Calculated properties

When La2Fe3Sn5 (P4/mnc) is calculated with DFT (r2SCAN), the conventional cell volume (Z = 4) is 914.4 Å³.
When Nb5B2P (I4/mcm) is calculated with DFT (PBEsol), the volume of the unit cell (32 atoms) is 434.9 Å³.
When In3BAs3Sb (Pmm2) is calculated with hybrid DFT (HSE06), the cell volume (8 atoms) is 203.8 Å³.
We ran rev-vdW-DF2 on ordered Cd0.75Zn0.25O (P-43m) and found that its conventional cell volume is 124.2 Å³, its number of atoms in the cell is 8 and its volume per atom is 15.53 Å³.
When Zn2GaO2N (Cmc21) is calculated with r2SCAN+rVV10, the cell volume is 278.4 Å³ and the number of atoms in the cell is 24.
We ran PET-OMat-S (machine-learned potential) on Pb6S3SeTe2 (C2/m) and found that its unit-cell volume (24 atoms) is 724.3 Å³ and its volume per atom is 30.18 Å³.
When Sc2Ni2GaSi (C2/m) is calculated with PET-OMat-S (machine-learned potential), the unit-cell volume is 177.6 Å³ and the number of formula units Z is 2.
When FeCo (Amm2) is calculated with DFT (r2SCAN), the volume of the unit cell is 136.4 Å³ and the number of atoms in the cell is 12.
When La2Ag2ZnSn (Pc) is calculated with PET-OMat-S (machine-learned potential), the conventional cell volume (Z = 2) is 304.8 Å³ and the volume per atom is 25.40 Å³.
We ran DFT (r2SCAN) on Sc5CuAl4 (P4/mmm) and found that its volume of the conventional unit cell is 188.9 Å³ and its number of formula units Z is 1.
We ran r2SCAN+rVV10 on NiAs-type chromium monotelluride and found that its unit cell volume is 93.48 Å³ and its number of formula units Z is 2.
We ran DFT (LDA) on BaCaPt3Cu (R3m) and found that its cell volume (hexagonal axes, Z = 3) is 332.4 Å³ and its volume per atom is 18.47 Å³.
We ran DFT (r2SCAN) on NiCu3Ru5 (Imm2) and found that its unit cell volume (18 atoms) is 227.7 Å³.
We ran PET-OMAD-S (machine-learned potential) on Ti3VC2Sb2 (P3m1) and found that its volume of the unit cell is 113.2 Å³, its number of formula units Z is 1 and its volume per atom is 14.14 Å³.
When Ba2La2Co4O11 (Cmmm) is calculated with DFT (r2SCAN), the cell volume V (Z = 2) is 483.7 Å³ and the volume per atom is 12.73 Å³.
When V2Fe21B6 (Fm-3m) is calculated with DFT (PBE), the unit cell volume (116 atoms) is 1179 Å³.
When KBS2 (potassium metathioborate) (R-3c) is calculated with hybrid DFT (HSE06), the unit cell volume (hexagonal axes) is 1844 Å³ and the number of formula units Z is 18.
We ran DFT (LDA) on In2Ga3P2As3 (R3m) and found that its volume of the conventional unit cell (hexagonal axes) is 695.3 Å³ and its number of formula units Z is 3.
We ran r2SCAN+rVV10 on NbCI (Pmmn) and found that its cell volume is 137.8 Å³ and its number of formula units Z is 2.
We ran PET-MAD-S 1.6+D3(BJ) (machine-learned potential) on C4H6N4O3S2 (P-1) and found that its cell volume V (Z = 2) is 400.8 Å³ and its volume per atom is 10.55 Å³.
We ran DFT (r2SCAN) on RaAcPt2 (R-3m) and found that its cell volume (hexagonal axes) is 385.8 Å³ and its number of formula units Z is 3.
We ran DFT (PBEsol) on Mn3CoNi4Al8 (I4/mmm) and found that its unit cell volume (Z = 2) is 381.1 Å³ and its volume per atom is 11.91 Å³.
When CaHgGe (P63/mmc) is calculated with PET-OMat-S (machine-learned potential), the conventional cell volume is 147.8 Å³, the number of formula units Z is 2 and the volume per atom is 24.63 Å³.
We ran CHGNet 0.3.0 (machine-learned potential) on 2H-aluminum nitride and found that its unit cell volume is 42.50 Å³ and its number of formula units Z is 2.
We ran DFT (PBE) on SmNi2Si (Pnma) and found that its unit cell volume (16 atoms) is 252.5 Å³.
We ran r2SCAN+rVV10 on CuV2O4 (Fd-3m) (remark: not the ground state) and found that its volume of the unit cell (Z = 8) is 571.7 Å³.
When ZrSiO4 (zirconium silicate) (F-43m) is calculated with DFT (PBE), the cell volume (24 atoms) is 570.4 Å³.
We ran r2SCAN+U on BaMnF4 (Cmc21) and found that its unit cell volume is 382.6 Å³, its number of atoms in the cell is 24 and its volume per atom is 15.94 Å³.
We ran r2SCAN+rVV10 on TaS2I2 (P-1) and found that its volume of the conventional unit cell is 287.1 Å³ and its number of atoms in the cell is 10.
We ran DFT (r2SCAN) on CaMgO2 (R-3m) and found that its unit-cell volume (hexagonal axes) is 137.9 Å³ and its number of atoms in the cell is 12.
When PdNiCuSn (Pmmm) is calculated with SevenNet-0 (machine-learned potential), the unit cell volume is 58.52 Å³, the number of atoms in the cell is 4 and the volume per atom is 14.63 Å³.
When LaSeO3F (P21/m) is calculated with SevenNet-0 (machine-learned potential), the unit cell volume is 238.9 Å³, the number of atoms in the cell is 12 and the volume per atom is 19.91 Å³.